With a photovoltaic cell's simulation (drift-diffusion, with HSE06's gap and AMSET on r2SCAN's bands), we obtain for Mg2Si2AsP3 (space group No. 5) a power conversion efficiency under 638 nm laser illumination of 0.40 %, a FF (laser, λ = 638 nm) of 73 %, an I_sc per watt of incident laser power at 638 nm of 4 mA/W and a PV cell open circuit voltage under laser light (λ = 638 nm) of 1.19 V.